Calculations on tetragonal CuFSSr [P4/nmm, no. 129] with DFT (r2SCAN) yield a unit cell volume (Z = 2) of 134.2 Å³.

With DFT (r2SCAN), we obtain for trigonal S4TeZn5 [P3m1, no. 156] a conventional cell volume of 425.4 Å³ and a number of formula units Z of 2.

With r2SCAN+rVV10, we obtain for monoclinic CH6N5NaO3 [C2/c, no. 15] a unit cell volume of 1212 Å³ and a number of atoms in the cell of 128.

Calculations on cubic BeBi3PS4 [P-43m, no. 215] with DFT-PBE yield a unit cell volume of 223.9 Å³, a number of formula units Z of 1 and a volume per atom of 24.88 Å³.

With optB88-vdW, we obtain for hexagonal CaPt4YZn2 [P-6m2, no. 187] a cell volume V of 152.2 Å³, a number of formula units Z of 1 and a volume per atom of 19.03 Å³.

With DFT-PBEsol, we obtain for orthorhombic AsGa2InN2 [Imm2, no. 44] a unit cell volume (12 atoms) of 190.9 Å³.

With HISS, we obtain for hexagonal Au5Ti [P-62m, no. 189] a unit cell volume (6 atoms) of 102.1 Å³.

Calculations on B19 PtV [Pmma, no. 51] with TM yield a volume of the unit cell of 55.70 Å³, a number of atoms in the cell of 4 and a volume per atom of 13.93 Å³.

Calculations on orthorhombic vanadia [Pnma, no. 62] with r2SCAN+rVV10 yield a conventional cell volume (28 atoms) of 346.6 Å³ and a volume per atom of 12.38 Å³.

With DFT (LDA), we obtain for beta-titanium a conventional cell volume of 31.68 Å³ and a number of atoms in the cell of 2.

With DFT (r2SCAN), we obtain for orthorhombic As2K3Na6O12Sb [I222, no. 23] a unit cell volume (Z = 2) of 735.7 Å³.

With DFT (r2SCAN), we obtain for brookite titania a unit-cell volume of 257.3 Å³ and a number of atoms in the cell of 24.